Calculated properties

At the DFT-HSE06 level, Cu2Ga2SeS3 in C2 shows a calculated direct band gap of 1.99 eV. As measured, CuGaS1.5Se0.5 (alloy, I-42d) has an optical gap of 2.14 eV (absorption). According to SOGGA11, SrScZn4 in Pmmm has a D(E) averaged from about 0.2 eV below to about 0.2 eV above E_F of 0.725 states/eV per atom. At the DFT-r2SCAN level, ZrMg₄Sc₅ in No. 123 shows a bulk modulus K of 54 GPa. At the DFT-PBEsol level, an In substitutional on Ti in L12 Pt₃Ti in No. 221 (1 in 8) shows a D(E) averaged from about 0.4 eV below to about 0.4 eV above E_F of 0.524 states/eV per atom.